FeNa₄O₄ [P1̄, triclinic] | the spin-polarised Bethe-Salpeter equation (on G0W0's levels from HSE06) | lowest crystal-field (d-d) exciton energy calculated with the BSE: 0.70 eV